Computed values

According to r2SCAN, 2H-gallium(III) phosphide has a rms displacement along one axis at 298 K (Ga) of 0.082 Å and a rms displacement along one axis at 298 K (P) of 0.077 Å.